Calculated properties

crystal  symmetry  system  method  energy given off on taking up solid S by the RPA [eV per S atom]
NiP  Cmc21  reaction: uptake_S  the RPA on a reaction (on r2SCAN's orbitals)  0.50